When TlDySe₂ in #166 is calculated with r2SCAN+rVV10, the heat capacity at constant volume (50 K) is 53.2 J/(mol K), the heat capacity at constant volume (100 K) is 81.6 J/(mol K), the heat capacity at constant volume (200 K) is 94.4 J/(mol K), the heat capacity at constant volume (298 K) is 97.2 J/(mol K), the heat capacity at constant volume (600 K) is 99.2 J/(mol K) and the heat capacity at constant volume (1000 K) is 99.6 J/(mol K).
We ran r2SCAN on Mg₃Ga₃Sn in #65 and found that its energy above the convex hull is 121 meV per atom, its atomization energy per atom is 2.48 eV/atom, its electronic DOS g(EF) is 0.30 per eV per atom, its bare linear specific-heat coefficient γb is 5.04 mJ/(mol K²), its mass density is 4.64 g/cm^3 and its formation energy with SOC is -0.061 eV/atom.
When Y₂NiPt in #31 is calculated with r2SCAN, the energy above the convex hull is 0.0 meV per atom, the atomization energy per atom is 5.51 eV/atom, the electronic DOS g(EF) is 0.66 per eV per atom, the bare linear specific-heat coefficient γb is 6.24 mJ/(mol K²), the mass density is 8.46 g/cm^3 and the formation energy with SOC is -0.860 eV/atom.
When KCrBrCl₂ in #123 is calculated with r2SCAN+U+rVV10, the energy above the convex hull is 38 meV per atom, the electronic DOS g(EF) is 0.16 per eV per atom, the bare linear specific-heat coefficient γb is 1.90 mJ/(mol K²) and the mass density is 3.17 g/cm^3.
We ran r2SCAN+rVV10 on HfGeTe in #129 and found that its vibrational entropy at 50 K is 10.8 J/(mol K), its vibrational entropy at 100 K is 38.4 J/(mol K), its vibrational entropy at 200 K is 81.6 J/(mol K), its vibrational entropy at 298 K is 109.5 J/(mol K), its vibrational entropy at 600 K is 160.8 J/(mol K) and its vibrational entropy at 1000 K is 198.9 J/(mol K).
We ran r2SCAN on MgHfAu₂ in #123 and found that its energy above the convex hull is 52 meV per atom, its atomization energy per atom is 4.27 eV/atom, its electronic DOS g(EF) is 0.48 per eV per atom, its bare linear specific-heat coefficient γb is 4.52 mJ/(mol K²), its mass density is 13.45 g/cm^3 and its formation energy with SOC is -0.567 eV/atom.
We ran r2SCAN, harmonic on elpasolite Cs₂NaBiF₆ in #225 (element: F) and found that its first phonon band gap edge ratio from r2SCAN (upper/lower, 1 when there is no gap) is 1.15, its zero-point energy (r2SCAN) is 29.2 meV per atom, its S_vib(298 K, r2SCAN) is 385 J/(mol K), its average F-projected phonon frequency (r2SCAN) is 191 1/cm, its F-sublattice mean force constant at the r2SCAN level is 56 N/m and its single-axis r.m.s. atomic displacement √⟨u²⟩ of F at T = 0 K (r2SCAN meta-GGA) is 0.0815 Å.
We ran PBEsol+DMFT on MnCo₃ in #187 and found that its electronic specific heat coefficient is 30.416 mJ/(mol K²).
We ran r2SCAN on HfTi₂Te in #62 and found that its energy above the convex hull is 40 meV per atom, its atomization energy per atom is 4.91 eV/atom, its electronic DOS g(EF) is 0.80 per eV per atom, its bare linear specific-heat coefficient γb is 7.56 mJ/(mol K²), its mass density is 8.49 g/cm^3 and its formation energy with SOC is -0.402 eV/atom.
We ran r2SCAN on BiRuO4 in C2/c and found that its vibrational entropy at 50 K is 12.6 J/(mol K), its vibrational entropy at 100 K is 36.6 J/(mol K), its vibrational entropy at 200 K is 86.4 J/(mol K), its vibrational entropy at 298 K is 129.0 J/(mol K), its vibrational entropy at 600 K is 220.2 J/(mol K) and its vibrational entropy at 1000 K is 292.8 J/(mol K).
When Ta₄CrFe₃ in #123 is calculated with PBEsol+DMFT, the electronic specific heat coefficient is 40.200 mJ/(mol K²).
We ran r2SCAN on Ca₃Cu₂Zn₃ in #63 and found that its energy above the convex hull is 10 meV per atom, its atomization energy per atom is 2.53 eV/atom, its electronic DOS g(EF) is 0.64 per eV per atom, its bare linear specific-heat coefficient γb is 12.00 mJ/(mol K²) and its mass density is 4.38 g/cm^3.
When MgPt₂RhO₆ in #65 is calculated with r2SCAN, the energy above the convex hull is 64 meV per atom, the atomization energy per atom is 4.70 eV/atom, the electronic DOS g(EF) is 0.34 per eV per atom, the bare linear specific-heat coefficient γb is 8.0 mJ/(mol K²), the mass density is 9.18 g/cm^3 and the formation energy with SOC is -1.156 eV/atom.
When Zr₅Si₃N in #193 is calculated with r2SCAN, harmonic, the first phonon band gap edge ratio from r2SCAN (upper/lower, 1 when there is no gap) is 1.04, the zero-point energy (r2SCAN) is 45.6 meV per atom and the S_vib(298 K, r2SCAN) is 225.9 J/(mol K).
When PbNiBiF in #129 (+1.5% [001] uniaxial strain, lateral dimensions fixed) is calculated with PBEsol+DMFT, the electronic specific heat coefficient is 8.004 mJ/(mol K²).
We ran r2SCAN on Cu₅Sn₄ with 3/15 substitution of Cu atoms by Pd and found that its (V_compound − V_elements)/V_elements is -6.62 %, its energy of formation ΔEf is -0.158 eV/atom and its reaction energy for formation from competing phases is 0.0056 eV/atom.